When Ca1 La1 Pt2 (Amm2) is calculated with r2SCAN meta-GGA, the theoretical energy gap is 0.00 eV.
We ran r2SCAN meta-GGA on YNi2Sn2 (C2/m) and found that its stiffness matrix element C46 is 2.7 GPa.
We ran r²SCAN+rVV10 on K2 Mg1 P2 S6 (P21/c) and found that its DOS effective mass md* of the conduction band is 1.7 m_0, its Nc at 300 K is 5.4e+19 cm^-3, its E_CB2 − E_CB1 is 0.10 eV, its hole eff. mass is 1.8 m_0, its mh* (DOS) is 4.1 m_0 and its hole effective density of states (Nv) at 300 K is 2.1e+20 cm^-3.
We ran PET-MAD-S 1.6+D3(BJ) (machine-learned potential) on Au1 C4 Cs2 Cu1 (P4/mmm) and found that its atomic volume is 28.6 Å^3/atom.
When lutetium pyrogermanate (C2/m) is calculated with r2SCAN meta-GGA, the absolute value of eQV_zz/h at the germanium nucleus is 28.0 MHz and the highest ν_NQR(Ge) is 4.66 MHz.
When Mg2Al3Ge (R-3m) is calculated with r2SCAN meta-GGA, the imaginary part of the interband dielectric function at 3 eV is 13 and the imaginary part of the interband dielectric function at 5 eV is 2.6.
When Pt replacing Ru (Pt_Ru) in B1 Ga2 Ru2 Y1 (P4/mmm) (substituted fraction x = 1/8) is calculated with DFT-LDA, the DOS within ~0.4 eV of EF is 0.376 states/eV per atom.
When the TaC (100)/Co2Si (100) interface is calculated with r²SCAN+rVV10, the ideal work of separation (W_sep) is 4.40 J m-2, the minimum interfacial distance is 1.83 Å and the CPD is -0.427 eV.
When Bi1 P2 Zr5 (I4/mcm) is calculated with r2SCAN meta-GGA, the 4d-projected local density of states at the Fermi level per eV per zirconium atom is 0.64, the 6s-projected local density of states at the Fermi level per eV per bismuth atom is 0.009, the 6p-projected local density of states at the Fermi level per eV per bismuth atom is 0.059 and the 3p-projected local density of states at the Fermi level per eV per phosphorus atom is 0.11.
We ran PET-MAD-S 1.6 (machine-learned potential) on ordered NaBr0.2I0.8 (I4/mmm) and found that its elastic tensor component C44 is 10.14 GPa, its ν_VRH is 0.234, its longitudinal wave velocity of the polycrystalline aggregate is 3.076 km s⁻¹, its transverse acoustic velocity vT in polycrystalline form is 1.812 km s⁻¹ and its elastic Debye temperature θD is 188.5 K.
When Al replacing Sn (Al_Sn) in strontium stannate (Cmcm) (Δμ at the growth limit of lowest defect ΔHf) is calculated with r²SCAN with HSE06 band edges (remark: further charges may be stable), the E_form at the VBM (q = +2) is 0.61 eV, the E_form at the VBM (q = 0) is 2.08 eV and the E_form at the VBM (q = -1) is 3.78 eV.
We ran r²SCAN+U on Co1 O8 Ru1 Sr4 (Cmmm) and found that its separation of the two highest valence bands in the VBM spin channel is 0.23 eV.
When Cu1 Pd1 Sr1 (Imma) is calculated with r2SCAN meta-GGA, the strontium electric field gradient (Vzz) is -0.37 ×10²¹ V/m², the electric field gradient asymmetry η at the strontium nucleus is 0.27, the absolute value of eQV_zz/h at the strontium nucleus is 2.72 MHz, the highest ν_NQR(Sr) is 0.450 MHz, the palladium electric field gradient (Vzz) is -12.5 ×10²¹ V/m² and the electric field gradient asymmetry η at the palladium nucleus is 0.28.
When LaPdGeN (P4/nmm) is calculated with rev-vdW-DF2, the formation energy from the elements is -1.00 eV/atom.
We ran r²SCAN+rVV10 with HSE06 band edges on interstitial H in PtS2 (R-3m) and found that its (1+/0) defect level above the top of the valence band is 1.39 eV, its (1+/0) defect level below the bottom of the conduction band is 0.69 eV, its (0/1−) defect level above the top of the valence band is 1.61 eV and its (0/1−) defect level below the bottom of the conduction band is 0.46 eV.
We ran r²SCAN+rVV10 on Rb4AuOI (Cmcm) and found that its oxygen electric field gradient (Vzz) is 1.17 ×10²¹ V/m², its electric field gradient asymmetry η at the oxygen nucleus is 0.10, its absolute value of eQV_zz/h at the oxygen nucleus is 0.722 MHz, its highest ν_NQR(O) is 0.216 MHz, its iodine electric field gradient (Vzz) is -3.50 ×10²¹ V/m² and its electric field gradient asymmetry η at the iodine nucleus is 0.23.